compound, symmetry, functional, remark, result
Cu4OI2, I-42m, r2SCAN+rVV10, -, crystal density 5.67 g/cm3; E_coh 3.42 eV per atom
Co3HfB, Pm-3m, DFT-r2SCAN, -, principal EFG component Vzz at the Hf site 3.54 ×10²¹ V/m²; EFG asymmetry parameter η at the Hf site 0.00; Hf NQCC (absolute value) 289 MHz; max. NQR freq. (Hf) 61.8 MHz; principal EFG component Vzz at the Co site -1.35 ×10²¹ V/m²; EFG asymmetry parameter η at the Co site 0.59
zinc sulfide, P3m1, DFT-r2SCAN, signs depend on the cell's orientation, piezo constant e15 -0.09 C m⁻²; piezo constant e22 0.00 C m⁻²; piezo constant e31 -0.10 C m⁻²; piezo constant e33 0.16 C m⁻²
C7H10O5, P21, r2SCAN+rVV10, -, calculated min. direct gap 4.64 eV
CoZnF6, R-3, r2SCAN+U, -, avg. Bader vol. (Zn) 8.3 Å3; avg. Bader vol. (Co) 6.2 Å3; avg. Bader vol. (F) 12.6 Å3
Sc2InGa2, P4/mbm, DFT-r2SCAN, -, bulk modulus B0 84 GPa
Ga3Co5, Cmmm, DFT-r2SCAN, -, C11 263 GPa; C12 155 GPa; C13 159 GPa; C22 335 GPa; C23 79.9 GPa; C33 345 GPa
Zn3BeS3Se, R3m, SevenNet-l3i5 (machine-learned potential), -, cell volume per atom 19.6 Å3/atom
La6PdTe5, C2/m, r2SCAN+rVV10, -, principal EFG component Vzz at the Pd site -7.44 ×10²¹ V/m²; EFG asymmetry parameter η at the Pd site 0.26; Pd NQCC (absolute value) 119 MHz; max. NQR freq. (Pd) 35.1 MHz
SnAu3Y2, Pmm2, DFT-r2SCAN, -, calculated Eg (with SOC) 0.00 eV
AuNiLaGe2, P4/nmm, DFT-r2SCAN, -, DOS at the Fermi level (SOC included) 0.36 per eV per atom
NH4AuWSe4, I-4, DFT-HSE06, -, calculated band gap Eg 1.68 eV